{"compound": "film of Zr0.8Ga0.2O1.9 on ML MoS2", "method": "DFT-r2SCAN", "remark": "a learned potential made the glass; this method failed its lab check", "volumetric mass density of the gate dielectric [g/cm^3]": 5.136, "relative permittivity of the insulating film at optical frequencies": 4.244}
{"compound": "film of Al0.6Zr0.4O1.7 on Ge", "method": "DFT-r2SCAN", "remark": "a learned potential made the glass; this method failed its lab check", "volumetric mass density of the gate dielectric [g/cm^3]": 4.009, "relative permittivity of the insulating film at optical frequencies": 3.429}
{"compound": "film of Hf0.8Sc0.2O1.38N0.35 on GaN", "method": "DFT-r2SCAN", "remark": "a learned potential made the glass", "volumetric mass density of the gate dielectric [g/cm^3]": 8.321, "relative permittivity of the insulating film at optical frequencies": 4.723}
{"compound": "film of B0.6Ga0.4O1.5 on ML MoS2", "method": "DFT-r2SCAN", "remark": "a learned potential made the glass; this method failed its lab check", "volumetric mass density of the gate dielectric [g/cm^3]": 2.919, "relative permittivity of the insulating film at optical frequencies": 2.429}
{"compound": "film of Zr0.9Be0.1O1.9 on 4H-SiC", "method": "DFT-r2SCAN", "remark": "a learned potential made the glass", "volumetric mass density of the gate dielectric [g/cm^3]": 5.16, "relative permittivity of the insulating film at optical frequencies": 4.41}
{"compound": "amorphous Sc2Sn2O7 on Si", "method": "DFT-r2SCAN", "remark": "a learned potential made the glass; this method failed its lab check", "volumetric mass density of the gate dielectric [g/cm^3]": 4.872, "relative permittivity of the insulating film at optical frequencies": 3.879}
{"compound": "film of AlDyO3 on GaN", "method": "DFT-r2SCAN", "remark": "a learned potential made the glass", "volumetric mass density of the gate dielectric [g/cm^3]": 5.962, "relative permittivity of the insulating film at optical frequencies": 3.272}
{"compound": "film of Hf0.7Ga0.3O1.35N0.34 on 4H-SiC", "method": "DFT-r2SCAN", "remark": "a learned potential made the glass", "volumetric mass density of the gate dielectric [g/cm^3]": 8.150, "relative permittivity of the insulating film at optical frequencies": 4.391}